Calculated properties

[SevenNet-l3i5 (machine-learned potential)] Al₂PTaO₈ [Cmmm] (remark: without LO-TO splitting): highest-frequency Γ mode without LO–TO splitting = 902 1/cm
[HSE06+D3(BJ)] PN2F5 [P1], at 1.5 GPa: V/N = 14 Å^3/atom
[r2SCAN+rVV10] I-42d MgGeAs2(100) on I-42d ZnGeAs2(100), fit 2 (remark: not checked against measurements): valence band lineup (MgGeAs₂ measured from ZnGeAs₂) = -0.41 eV, conduction band lineup (MgGeAs₂ measured from ZnGeAs₂) = 0.22 eV
[DFT-r2SCAN] Zr₂CuN [Cmcm]: CIELAB lightness L* = 77, a* (CIELAB colour) = 0.00, CIE b* = 7, CIELAB chroma C* = 7
[r2SCAN + SOC] Al₂SnS₄ [Cccm], p-type conduction: Seebeck coefficient at room temperature and a carrier concentration of 1e+18 cm⁻³ = 418 μV K⁻¹, Seebeck coefficient at room temperature and a carrier concentration of 1e+19 cm⁻³ = 229 μV K⁻¹, Seebeck coefficient at room temperature and a carrier concentration of 1e+20 cm⁻³ = 108 μV K⁻¹, Seebeck coefficient at room temperature and a carrier concentration of 1e+21 cm⁻³ = 41 μV K⁻¹
[DFT-r2SCAN] Sc₅Nb₃Fe₆Be₉Al [R3m]: net magnetic moment μ = 0.3 μB/atom
[r2SCAN+U] RbCrF₆ [R3̄]: V/N = 15 Å^3/atom
[DFT-r2SCAN] Mg₂Co₃Sb [R3̄m]: magnitude of the Co spin magnetic moment with spin-orbit coupling = 1.63 Bohr magnetons